Computed values

crystal & space group & theory & result \\
\hline
PtB & #194 & revTPSS & cell volume V 43.32 Å³; number of atoms in the cell 4 \\
BaIr$_{2}$Sn$_{2}$ & #139 & r²SCAN & cell volume V 240.5 Å³; number of atoms in the cell 10 \\
γ-Si$_{3}$N$_{4}$ & - & PBEsol & cell volume V (Z = 8) 464.3 Å³; volume per atom 8.292 Å³ \\
Cs$_{3}$Hg$_{2}$MnCl$_{9}$ & #166 & HSE06+D3 & cell volume V (hexagonal axes) 1318 Å³; number of formula units Z 3; volume per atom 29.30 Å³ \\
Ti$_{4}$C$_{2}$BiAs & #187 & r²SCAN & cell volume V 116.5 Å³; number of atoms in the cell 8 \\
Sr$_{2}$Al$_{2}$O$_{5}$ & #46 & r2SCAN+rVV10 & cell volume V 443.5 Å³; number of atoms in the cell 36 \\
SrCaNH & Imma & PET-OMAD-S (machine-learned potential) & cell volume V (32 atoms) 557.0 Å³; volume per atom 17.40 Å³ \\
Y$_{3}$TiO & #221 & MACE-MPA-0 (machine-learned potential) & cell volume V (Z = 1) 111.2 Å³; volume per atom 22.23 Å³ \\
hexagonal Ge$_{2}$Sb$_{2}$Te$_{5}$ & #164 & r2SCAN+rVV10 & cell volume V (Z = 1) 277.4 Å³ \\
Ti$_{2}$InN & #166 & r²SCAN & cell volume V (hexagonal axes, Z = 24) 1384 Å³ \\
Mn2Cr3O12 & P21/c & r2SCAN+U & cell volume V 944.5 Å³; number of formula units Z 4 \\
In$_{3}$GaP$_{4}$ & #38 & r2SCAN+D3(BJ) & cell volume V 384.1 Å³; number of formula units Z 2 \\
MoWCoNi$_{2}$Si$_{4}$ & #1 & r²SCAN & cell volume V (Z = 1) 125.0 Å³ \\
YIn$_{3}$Cl$_{6}$ & #4 & r2SCAN+rVV10 & cell volume V (20 atoms) 591.4 Å³ \\
Ga$_{3}$PBi$_{2}$ & #123 & N12 & cell volume V (Z = 1) 127.0 Å³; volume per atom 21.17 Å³ \\
ZnMnCl4 & Fdd2 & r2SCAN+U & cell volume V 1043 Å³; number of atoms in the cell 48 \\
Ga$_{3}$Al$_{3}$Te$_{2}$SeS$_{3}$ & #157 & optB88-vdW & cell volume V (12 atoms) 308.0 Å³ \\
ZnSiN$_{2}$ & #26 & HSE06 & cell volume V (8 atoms) 82.16 Å³ \\
Li$_{2}$Be$_{3}$GeN$_{4}$ & #160 & r²SCAN & cell volume V (hexagonal axes) 266.1 Å³; number of formula units Z 3 \\
BaSrPd$_{2}$P$_{2}$ & #164 & r²SCAN & cell volume V 139.2 Å³; number of formula units Z 1 \\
AgSn & P4mm & PBEsol & cell volume V (Z = 3) 127.1 Å³; volume per atom 21.19 Å³ \\
CdHg$_{4}$Se$_{5}$ & #82 & Stillinger-Weber (force field) & cell volume V 561.1 Å³; number of formula units Z 2 \\
GaAlN2 & P3m1 & LDA & cell volume V 85.58 Å³; number of formula units Z 2 \\
ScIrGe & P4/nmm & r²SCAN & cell volume V 105.5 Å³; number of atoms in the cell 6 \\
NpCm$_{2}$O$_{5}$ & #166 & r²SCAN & cell volume V (hexagonal axes, 24 atoms) 344.6 Å³; volume per atom 14.36 Å³ \\
Ta$_{5}$NbIn$_{2}$ & #139 & PBEsol & cell volume V (16 atoms) 293.8 Å³ \\
La3CuO2S3 & Pnma & optB86b-vdW & cell volume V (Z = 4) 681.1 Å³; volume per atom 18.92 Å³ \\
Na$_{2}$Ra & #139 & r²SCAN & cell volume V 302.0 Å³; number of atoms in the cell 6 \\
Rh$_{2}$Zn$_{3}$Pt$_{3}$ & #21 & r2SCAN+SOC & cell volume V 227.5 Å³; number of atoms in the cell 16 \\
Cs2RhCl2Br4 & I4/mmm & r²SCAN & cell volume V 587.0 Å³; number of atoms in the cell 18; volume per atom 32.61 Å³ \\
PdSi$_{2}$ & #225 & PBEsol & cell volume V 190.5 Å³; number of atoms in the cell 12 \\
Ag$_{3}$Al & #15 & PBEsol & cell volume V (16 atoms) 260.4 Å³ \\